Computed values

compound & symmetry & case & functional & remark & result \\
\hline
CaO & - & Ag in an interstitial position (Ag$_{i}$) & r²SCAN, against HSE06's band edges & - & donor ionization energy ΔE$_{D}$ from the conduction band edge 0.65 eV; deepest defect energy level (above the VBM or below the CBM, whichever is closer) 0.65 eV \\
orthorhombic TiCaO$_{3}$ & - & Ni in an interstitial position (Ni$_{i}$) & r²SCAN, against HSE06's band edges & - & donor ionization energy ΔE$_{D}$ from the conduction band edge 0.46 eV; deepest defect energy level (above the VBM or below the CBM, whichever is closer) 1.25 eV \\
Cu2CdGeTe2Se2 & C2 & interstitial Ag & a hydrogen-like model (on r²SCAN+rVV10's band mass) & a hydrogen-like estimate & donor ionization energy ΔE$_{D}$ from the conduction band edge 0.01 eV; deepest defect energy level (above the VBM or below the CBM, whichever is closer) 0.01 eV \\
LuAlO3 & Pnma & interstitial Li & r²SCAN, against HSE06's band edges & - & donor ionization energy ΔE$_{D}$ from the conduction band edge 1.15 eV; deepest defect energy level (above the VBM or below the CBM, whichever is closer) 1.15 eV \\
NaB$_{3}$ & P4/mbm, #127 & Cr-on-Na substitution (Cr$_{Na}$) & r²SCAN, against HSE06's band edges & - & donor ionization energy ΔE$_{D}$ from the conduction band edge 0.73 eV; deepest defect energy level (above the VBM or below the CBM, whichever is closer) 0.73 eV \\
SiO$_{2}$ & Cm, #8 & vanadium-on-Si substitution & r²SCAN, against HSE06's band edges & - & donor ionization energy ΔE$_{D}$ from the conduction band edge 4.35 eV; acceptor ionization energy ΔE$_{A}$ from the valence band edge 5.37 eV; deepest defect energy level (above the VBM or below the CBM, whichever is closer) 3.06 eV \\
MgBeSe2 & I-42d & As on Se's site & r²SCAN, against HSE06's band edges & - & donor ionization energy ΔE$_{D}$ from the conduction band edge 2.86 eV; acceptor ionization energy ΔE$_{A}$ from the valence band edge 1.42 eV; deepest defect energy level (above the VBM or below the CBM, whichever is closer) 1.42 eV; E$_{peak}$ of the acceptor emission 1.79 eV; classical capture barrier 1.82 eV \\
HgMgTe$_{2}$ & R3m, #160 & Li in an interstitial position (Li$_{i}$) & a hydrogen-like model (on r²SCAN+rVV10's band mass) & a hydrogen-like estimate & donor ionization energy ΔE$_{D}$ from the conduction band edge 0.01 eV; deepest defect energy level (above the VBM or below the CBM, whichever is closer) 0.01 eV \\
titanite-type CaSi$_{2}$O$_{5}$ & C2/c, #15 & F in an interstitial position (F$_{i}$) & r²SCAN, against HSE06's band edges & - & donor ionization energy ΔE$_{D}$ from the conduction band edge 5.46 eV \\
delta′-SrSiO$_{3}$ & P2$_{1}$/c, #14 & Ni in an interstitial position (Ni$_{i}$) & r²SCAN, against HSE06's band edges & - & donor ionization energy ΔE$_{D}$ from the conduction band edge 2.56 eV; acceptor ionization energy ΔE$_{A}$ from the valence band edge 5.24 eV; deepest defect energy level (above the VBM or below the CBM, whichever is closer) 2.60 eV \\
TaAu$_{3}$Se$_{4}$ & P$\bar{4}$3m, #215 & H in an interstitial position (H$_{i}$) & r²SCAN+rVV10, against HSE06's band edges & - & donor ionization energy ΔE$_{D}$ from the conduction band edge 0.98 eV; acceptor ionization energy ΔE$_{A}$ from the valence band edge 0.32 eV; deepest defect energy level (above the VBM or below the CBM, whichever is closer) 0.32 eV; E$_{f}$(H_i⁺, E$_{F}$ = E$_{VBM}$) 1.37 eV \\
CdAg$_{4}$Ge$_{2}$S$_{7}$ & Cc, #9 & Na in an interstitial position (Na$_{i}$) & a hydrogen-like model (on r²SCAN's band mass) & a hydrogen-like estimate & donor ionization energy ΔE$_{D}$ from the conduction band edge 0.03 eV; deepest defect energy level (above the VBM or below the CBM, whichever is closer) 0.03 eV \\
Al$_{5}$Lu$_{3}$O$_{12}$ & Ia$\bar{3}$d, #230 & Sc in an interstitial position (Sc$_{i}$) & r²SCAN, against HSE06's band edges & - & donor ionization energy ΔE$_{D}$ from the conduction band edge 0.85 eV; acceptor ionization energy ΔE$_{A}$ from the valence band edge 5.79 eV; deepest defect energy level (above the VBM or below the CBM, whichever is closer) 1.71 eV \\
Al2CTe & I-42d & interstitial H & r²SCAN, against HSE06's band edges & - & donor ionization energy ΔE$_{D}$ from the conduction band edge 0.17 eV; deepest defect energy level (above the VBM or below the CBM, whichever is closer) 0.17 eV; acceptor ionization energy ΔE$_{A}$ from the valence band edge 1.23 eV; E$_{f}$(H_i⁺, E$_{F}$ = E$_{VBM}$) 0.26 eV \\